First-principles data

According to DFT (r2SCAN), Ti2Ga3 (P4/m, No. 83) has a heat capacity at constant volume (50 K) of 25.0 J/(mol K), a heat capacity at constant volume (100 K) of 71.0 J/(mol K), a heat capacity at constant volume (200 K) of 106.0 J/(mol K), a heat capacity at constant volume (298 K) of 115.5 J/(mol K), a heat capacity at constant volume (600 K) of 122.5 J/(mol K) and a heat capacity at constant volume (1000 K) of 124.0 J/(mol K). At the r2SCAN+rVV10 level, C2H5Cl3O (Pca21, No. 29) shows a heat capacity at constant volume (50 K) of 55 J/(mol K), a heat capacity at constant volume (100 K) of 87 J/(mol K), a heat capacity at constant volume (200 K) of 116 J/(mol K), a heat capacity at constant volume (298 K) of 136 J/(mol K), a heat capacity at constant volume (600 K) of 185 J/(mol K) and a heat capacity at constant volume (1000 K) of 220 J/(mol K). According to r2SCAN+rVV10, RbInTe2 (I4/mcm) has a heat capacity at constant volume (50 K) of 58.8 J/(mol K), a heat capacity at constant volume (100 K) of 84.4 J/(mol K), a heat capacity at constant volume (200 K) of 95.2 J/(mol K), a heat capacity at constant volume (298 K) of 97.6 J/(mol K), a heat capacity at constant volume (600 K) of 99.2 J/(mol K) and a heat capacity at constant volume (1000 K) of 99.6 J/(mol K). According to DFT (r2SCAN), L10 FePt has a heat capacity at constant volume (50 K) of 16.0 J/(mol K), a heat capacity at constant volume (100 K) of 33.8 J/(mol K), a heat capacity at constant volume (200 K) of 44.8 J/(mol K), a heat capacity at constant volume (298 K) of 47.4 J/(mol K), a heat capacity at constant volume (600 K) of 49.2 J/(mol K) and a heat capacity at constant volume (1000 K) of 49.6 J/(mol K). At the DFT (r2SCAN) level, Ca12Be17O29 (F-43m, No. 216) shows a heat capacity at constant volume (50 K) of 64 J/(mol K), a heat capacity at constant volume (100 K) of 290 J/(mol K), a heat capacity at constant volume (200 K) of 690 J/(mol K), a heat capacity at constant volume (298 K) of 945 J/(mol K), a heat capacity at constant volume (600 K) of 1270 J/(mol K) and a heat capacity at constant volume (1000 K) of 1375 J/(mol K). According to r2SCAN+U, BaNiCo3O8 (R-3m, No. 166) has a heat capacity at constant volume (50 K) of 30 J/(mol K), a heat capacity at constant volume (100 K) of 72 J/(mol K), a heat capacity at constant volume (200 K) of 169 J/(mol K), a heat capacity at constant volume (298 K) of 231 J/(mol K), a heat capacity at constant volume (600 K) of 296 J/(mol K) and a heat capacity at constant volume (1000 K) of 313 J/(mol K). At the DFT (r2SCAN) level, IrAsTe (P213, No. 198) shows a heat capacity at constant volume (50 K) of 16.8 J/(mol K), a heat capacity at constant volume (100 K) of 45.0 J/(mol K), a heat capacity at constant volume (200 K) of 64.8 J/(mol K), a heat capacity at constant volume (298 K) of 70.2 J/(mol K), a heat capacity at constant volume (600 K) of 73.5 J/(mol K) and a heat capacity at constant volume (1000 K) of 74.4 J/(mol K). According to r2SCAN+rVV10, LiI (P63mc, No. 186) has a heat capacity at constant volume (50 K) of 21.2 J/(mol K), a heat capacity at constant volume (100 K) of 31.0 J/(mol K), a heat capacity at constant volume (200 K) of 42.4 J/(mol K), a heat capacity at constant volume (298 K) of 46.2 J/(mol K), a heat capacity at constant volume (600 K) of 48.8 J/(mol K) and a heat capacity at constant volume (1000 K) of 49.6 J/(mol K). In experiments on LiI (Fm-3m), the heat capacity is 51 J/(mol K) (298 K). At the r2SCAN+rVV10 level, cubic antiperovskite Sr3SnO shows a heat capacity at constant volume (50 K) of 51.0 J/(mol K), a heat capacity at constant volume (100 K) of 88.0 J/(mol K), a heat capacity at constant volume (200 K) of 111.5 J/(mol K), a heat capacity at constant volume (298 K) of 118.5 J/(mol K), a heat capacity at constant volume (600 K) of 123.0 J/(mol K) and a heat capacity at constant volume (1000 K) of 124.0 J/(mol K). At the r2SCAN+U level, Cu2NiMn3O8 (R-3m, No. 166) shows a heat capacity at constant volume (50 K) of 29 J/(mol K), a heat capacity at constant volume (100 K) of 95 J/(mol K), a heat capacity at constant volume (200 K) of 210 J/(mol K), a heat capacity at constant volume (298 K) of 270 J/(mol K), a heat capacity at constant volume (600 K) of 326 J/(mol K) and a heat capacity at constant volume (1000 K) of 340 J/(mol K). At the DFT (r2SCAN) level, Cu2InBSe4 (I-4, No. 82) shows a heat capacity at constant volume (50 K) of 64.0 J/(mol K), a heat capacity at constant volume (100 K) of 121.6 J/(mol K), a heat capacity at constant volume (200 K) of 165.6 J/(mol K), a heat capacity at constant volume (298 K) of 181.6 J/(mol K), a heat capacity at constant volume (600 K) of 194.4 J/(mol K) and a heat capacity at constant volume (1000 K) of 197.6 J/(mol K). According to DFT (r2SCAN), BaMnH9 (P63/mmc, No. 194) has a heat capacity at constant volume (50 K) of 29 J/(mol K), a heat capacity at constant volume (100 K) of 57 J/(mol K), a heat capacity at constant volume (200 K) of 88 J/(mol K), a heat capacity at constant volume (298 K) of 116 J/(mol K), a heat capacity at constant volume (600 K) of 180 J/(mol K) and a heat capacity at constant volume (1000 K) of 226 J/(mol K).